Calculated properties

According to r2SCAN with HSE06 band edges, a VIr3 contact to AlSb(110) (remark: this method failed its lab check) has an n-type Schottky barrier of 0.98 eV and a p-type Schottky barrier of 0.59 eV.
At the r2SCAN+rVV10 with HSE06 band edges level, ML WS2 supported on WSi2(110) (remark: this method failed a lab check: a barrier's change between two contacts, against spectra) shows an n-type Schottky barrier of 0.525 eV and a p-type Schottky barrier of 1.54 eV.
At the r2SCAN with HSE06 band edges level, a RhPb contact to Ge(001) (remark: this method failed its lab check) shows an n-type Schottky barrier of 0.64 eV and a p-type Schottky barrier of 0.02 eV.
According to r2SCAN+rVV10 with HSE06 band edges, α-CaF2(111) covered by L12 NbRh3(100), coincidence cell 3 (remark: this method failed a lab check: a barrier's change between two metals on one substrate) has an n-type Schottky barrier of 2.77 eV and a p-type Schottky barrier of 6.73 eV.
According to r2SCAN+rVV10 with HSE06 band edges, orthorhombic Ca2SiO4(100) covered by hexagonal V2AlC(0001), coincidence cell 2 (remark: this method failed a lab check: a barrier's change between two metals on one substrate) has an n-type Schottky barrier of 1.36 eV and a p-type Schottky barrier of 4.57 eV.
At the r2SCAN with HSE06 band edges level, ScSi on Ge(001) shows an n-type Schottky barrier of 0.379 eV and a p-type Schottky barrier of 0.273 eV.
At the r2SCAN with HSE06 band edges level, an YAu contact to Ge(001) (remark: this method failed its lab check) shows an n-type Schottky barrier of 0.34 eV and a p-type Schottky barrier of 0.31 eV.
At the r2SCAN+rVV10 with HSE06 band edges level, ML MoSSe (Se side down) supported on NiSi2(111) (remark: this method failed a lab check: a barrier's change between two contacts, against spectra) shows an n-type Schottky barrier of 0.835 eV and a p-type Schottky barrier of 1.11 eV.
According to r2SCAN with HSE06 band edges, a RuZn3 contact to ZnO(0001) (remark: this method failed its lab check) has an n-type Schottky barrier of -0.41 eV and a p-type Schottky barrier of 2.91 eV.
According to r2SCAN+rVV10 with HSE06 band edges, orthorhombic Ba5Sb4(100) covered by orthorhombic LaRh(010) (remark: this method failed a lab check: a barrier's change between two metals on one substrate) has an n-type Schottky barrier of 0.43 eV and a p-type Schottky barrier of 0.28 eV.
At the r2SCAN+rVV10 with HSE06 band edges level, zircon GdVO4(110) covered by α-Ti3SiC2(0001) (remark: this method failed a lab check: a barrier's change between two metals on one substrate; 4f levels left out) shows an n-type Schottky barrier of 0.55 eV and a p-type Schottky barrier of 3.91 eV.
According to r2SCAN with HSE06 band edges, a Hf5Si3 contact to Si(001), with Mg segregated at the interface (remark: this method failed its lab check) has an n-type Schottky barrier of 0.32 eV and a p-type Schottky barrier of 0.79 eV.
According to r2SCAN with HSE06 band edges, a Hf3Si2 contact to Si(111), with In segregated at the interface (remark: this method failed its lab check) has an n-type Schottky barrier of 0.39 eV and a p-type Schottky barrier of 0.72 eV.
According to r2SCAN+rVV10 with HSE06 band edges, SiC(100) [F-43m] covered by tetragonal NbAs(001), coincidence cell 2 (remark: this method failed a lab check: a barrier's change between two metals on one substrate) has an n-type Schottky barrier of 0.618 eV and a p-type Schottky barrier of 1.61 eV.
According to r2SCAN+rVV10 with HSE06 band edges, P6/mmm ZrB2(10-11) on Fm-3m MgO(100) (remark: this method failed a lab check: a barrier's change between two metals on one substrate) has an n-type Schottky barrier of 3.06 eV and a p-type Schottky barrier of 3.63 eV.
At the r2SCAN+rVV10 with HSE06 band edges level, ML MoS2 supported on TiN(100) (remark: this method failed a lab check: a barrier's change between two contacts, against spectra) shows an n-type Schottky barrier of 0.134 eV and a p-type Schottky barrier of 1.944 eV.
At the r2SCAN+rVV10 with HSE06 band edges level, cubic SnF3(100) covered by B2 NdCd(100) (remark: this method failed a lab check: a barrier's change between two metals on one substrate; 4f levels left out) shows an n-type Schottky barrier of 0.0984 eV and a p-type Schottky barrier of 3.87 eV.
At the r2SCAN+rVV10 with HSE06 band edges level, rhombohedral Ag3AsSe3(11-20) covered by monoclinic Hf2Te(001) (remark: this method failed a lab check: a barrier's change between two metals on one substrate) shows an n-type Schottky barrier of 0.91 eV and a p-type Schottky barrier of 0.43 eV.
At the r2SCAN+rVV10 with HSE06 band edges level, an Ir(001) coating on La2SiO5(−101) (X1 oxyorthosilicate structure) shows an n-type Schottky barrier of 3.46 eV.
According to r2SCAN+rVV10 with HSE06 band edges, Rh(001) on Ti-ended PbTiO3(100) (tetragonal perovskite structure) has an n-type Schottky barrier of 1.18 eV.
At the r2SCAN+rVV10 with HSE06 band edges level, trigonal Te(10-10) covered by hexagonal VB2(10-12) (remark: this method failed a lab check: a barrier's change between two metals on one substrate) shows an n-type Schottky barrier of 0.209 eV and a p-type Schottky barrier of 0.203 eV.
According to r2SCAN with HSE06 band edges, PtSi on Si(001), with segregated Er (remark: this method failed its lab check; 4f levels left out) has an n-type Schottky barrier of 0.43 eV and a p-type Schottky barrier of 0.69 eV.
At the r2SCAN+rVV10 with HSE06 band edges level, P63/mmc AuSn(10-10) on I-42d ZnSiAs2(100) (remark: this method failed a lab check: a barrier's change between two metals on one substrate) shows an n-type Schottky barrier of 1.32 eV and a p-type Schottky barrier of 0.37 eV.
At the r2SCAN+rVV10 with HSE06 band edges level, hexagonal ZnS(10-10) [4H polytype] covered by tetragonal VNi3(101) (remark: this method failed a lab check: a barrier's change between two metals on one substrate) shows an n-type Schottky barrier of 1.12 eV and a p-type Schottky barrier of 2.32 eV.
At the r2SCAN+rVV10 with HSE06 band edges level, rhombohedral InSe(0001) covered by cubic TiN(100) (remark: this method failed a lab check: a barrier's change between two metals on one substrate) shows an n-type Schottky barrier of -0.481 eV and a p-type Schottky barrier of 1.60 eV.
According to r2SCAN+rVV10 with HSE06 band edges, Pnma Pd3B(001) on Pna21 CdP2(100) (remark: this method failed a lab check: a barrier's change between two metals on one substrate) has an n-type Schottky barrier of 1.18 eV and a p-type Schottky barrier of 0.94 eV.
According to r2SCAN with HSE06 band edges, a ZrN contact to ZnSe(001) (remark: this method failed a lab check: a barrier's change between two contacts on one III–V crystal; this method failed a lab check: a barrier's change between two nitrides or other such compounds on Si or Ge) has an n-type Schottky barrier of 0.690 eV and a p-type Schottky barrier of 1.60 eV.
According to r2SCAN+rVV10 with HSE06 band edges, cubic Cs2SnCl6(100) covered by tetragonal CoPt(001) (remark: this method failed a lab check: a barrier's change between two metals on one substrate) has an n-type Schottky barrier of 1.69 eV and a p-type Schottky barrier of 2.23 eV.
According to r2SCAN+rVV10 with HSE06 band edges, orthorhombic LaLuO3(100) covered by face-centered cubic Al(100) (remark: this method failed a lab check: a barrier's change between two metals on one substrate) has an n-type Schottky barrier of 2.71 eV and a p-type Schottky barrier of 3.85 eV.
At the r2SCAN+rVV10 with HSE06 band edges level, R-3m Bi(01-12) on P42/m PdS(001) (remark: this method failed a lab check: a barrier's change between two metals on one substrate) shows an n-type Schottky barrier of -0.0365 eV and a p-type Schottky barrier of 0.918 eV.
According to r2SCAN+rVV10 with HSE06 band edges, rhombohedral Ga2O3(0001) covered by hexagonal V2AlC(0001) (remark: this method failed a lab check: a barrier's change between two metals on one substrate) has an n-type Schottky barrier of 0.18 eV and a p-type Schottky barrier of 4.45 eV.
According to r2SCAN+rVV10 with HSE06 band edges, Fm-3m ZrN(100) on P63/mmc MoSe2(0001) (remark: this method failed a lab check: a barrier's change between two metals on one substrate) has an n-type Schottky barrier of 0.367 eV and a p-type Schottky barrier of 1.03 eV.